Simulation summary

Compound & Symmetry & System & experiment & Functional & Calculated bandgap energy [eV] \\
\hline
Ba2CuTaS5 & Cmc2_1 & - & - & HSE06 & 0.3 \\
ordered Ga0.75Al0.25P0.25Sb0.75 & R3m & +1% equibiaxial strain in (0001) & - & LDA & 0.0 \\
NaMoAs & P6_3/m & - & - & r2SCAN+rVV10 & 0.0 \\
Nb5C4N & C2/m & - & - & r2SCAN & 0.0 \\
ZnTaWN3 & P3m1 & - & - & HSE06 & 0.0 \\
naquite (FeSi) & - & -4.5% equibiaxial strain in (110) & unstrained FeSi (B20 (ε), P213): band gap 0.05 eV & HSE06 & 1.4 \\
Tl5FeCl8 & F-43m & - & - & HSE06 & 2.2 \\
Li2HfZnIn2 & I4mm & - & - & LDA & 0.0 \\